Computed values

Task: estimate the DFT-r2SCAN result for CuAu₃Al (space group Cmcm, #63).
Answer: volume of the conventional unit cell 312.6 Å³, number of atoms in the cell 20 and volume per atom 15.63 Å³

Q: What does MS-B86bl give for Pd₃Cu₂Ag (space group P3̄m1, #164)?
A: The unit cell volume is 84.93 Å³ and the number of atoms in the cell is 6.

Task: estimate the r²SCAN+U result for Zn₃Cr₃O₈ (space group R3̄m, #166).
Answer: conventional cell volume (hexagonal axes) 435.1 Å³ and number of atoms in the cell 42

Task: estimate the r²SCAN+rVV10 result for ordered P₂Se₀.₅S₀.₅ (space group P1̄, #2).
Answer: cell volume (12 atoms) 246.6 Å³

Task: estimate the DFT-r2SCAN result for TiTaVC₃ (space group I4mm, #107).
Answer: unit-cell volume (Z = 2) 122.1 Å³

Q: What does GFN1-xTB (tight binding) give for Si (space group Cmcm, #63)?
A: The volume of the unit cell is 176.2 Å³, the number of atoms in the cell is 8 and the volume per atom is 22.03 Å³.

Task: estimate the DFT-r2SCAN result for Cs₂Pb₂O₃ (space group I2₁3, #199).
Answer: volume of the conventional unit cell 759.9 Å³ and number of atoms in the cell 28

Task: estimate the DFT-r2SCAN result for MgPdIn (space group F-43m).
Answer: unit-cell volume (Z = 4) 252.7 Å³

Q: What does DFT-r2SCAN give for ScAlB₄ (space group P6/mmm, #191)?
A: The volume of the unit cell is 54.96 Å³, the number of atoms in the cell is 6 and the volume per atom is 9.160 Å³.

Q: What does DFT-r2SCAN give for CaCu₂O₄ (space group I4₁/a, #88)?
A: The conventional cell volume (Z = 4) is 305.8 Å³ and the volume per atom is 10.92 Å³.

Q: What does r²SCAN+rVV10 give for PbSb2Te4 (space group R-3m)?
A: The cell volume V (hexagonal axes, Z = 3) is 697.4 Å³.

Q: What does DFT-r2SCAN give for Ti₂NbZnB₄ (space group P6̄m2, #187)?
A: The conventional cell volume (8 atoms) is 87.52 Å³ and the volume per atom is 10.94 Å³.

Q: What does DFT-PBE give for R-Nb₂O₅ (space group C2/m, #12)?
A: The unit-cell volume (Z = 2) is 199.7 Å³.

Q: What does SevenNet-l3i5 (machine-learned potential) give for Li₂Si₂O₅ (space group Ccc2, #37)?
A: The unit cell volume is 423.1 Å³ and the number of atoms in the cell is 36.

Q: What does DFT-HSE06 give for AuCoO₂ (space group R3̄m, #166)?
A: The conventional cell volume (hexagonal axes, Z = 3) is 131.0 Å³.

Task: estimate the DFT-PBE result for MnFeNi₆ (space group P4/mmm, #123).
Answer: unit cell volume 90.08 Å³ and number of atoms in the cell 8

Q: What does DFT-PBE give for YHf₂Ta (space group Pmm2, #25)?
A: The cell volume (Z = 1) is 92.31 Å³ and the volume per atom is 23.08 Å³.

Task: estimate the DFT-PBEsol result for In2AlAs2Sb (space group Imm2).
Answer: volume of the conventional unit cell 340.2 Å³ and number of atoms in the cell 12

Task: estimate the SevenNet-0 (machine-learned potential) result for Ru2SbS (space group Pmm2) (remark: doubtful: it relaxed to a cell whose proportions differ from the given one's by over 8%).
Answer: unit-cell volume 66.40 Å³ and number of atoms in the cell 4

Q: What does r²SCANh give for Li4AuTa7O22 (space group R-3)?
A: The unit-cell volume (hexagonal axes, 102 atoms) is 1202 Å³ and the volume per atom is 11.78 Å³.

Task: estimate the SevenNet-l3i5 (machine-learned potential) result for SbBN₂ (space group P3m1, #156).
Answer: conventional cell volume (Z = 1) 45.67 Å³ and volume per atom 11.42 Å³

Q: What does DFT-r2SCAN give for In₄Bi₃Se (space group I4̄2m, #121)?
A: The unit-cell volume is 600.6 Å³ and the number of atoms in the cell is 16.

Task: estimate the HSEsol result for Au₂GaPb₂ (space group Cmc2₁, #36).
Answer: volume of the unit cell 495.5 Å³ and number of formula units Z 4

Q: What does DFT-PBE give for W2CrAlN2 (space group P4mm)?
A: The volume of the unit cell is 69.09 Å³ and the number of atoms in the cell is 6.